Calculated properties

Q: What does r²SCAN give for orthorhombic MgCu2Ag in Pmmn?
A: The G is 30.2 GPa, the elastic modulus (E) is 82.4 GPa, the lateral contraction ratio ν is 0.36, the density ρ is 7.43 g/cm3, the hydrostatic bulk modulus is 101 GPa and the Ranganathan–Ostoja-Starzewski anisotropy index is 1.2.

Q: What does M05 give for Na2SrCaSb2 in P-4m2 (4 + 4 superlattice)?
A: The theoretical Eg is 3.21 eV.

Q: What does r2SCANh give for monoclinic Sr7Mg16PdP16 in Cm?
A: The density ρ is 2.90 g/cm3 and the decomposition energy (negative if stable) is 73 meV/atom.

Task: estimate the r²SCAN result for cubic K4MnNp3O12 in Im-3m.
Answer: n-type DOS effective mass 5.0 m₀, electron effective density of states (Nc) at 300 K 2.8e+20 cm^-3, separation between the lowest conduction band and the next one of the same spin 0.00 eV, hole effective mass mh* 13 m₀, hole DOS effective mass 13 m₀ and effective DOS Nv (T = 300 K) 1.2e+21 cm^-3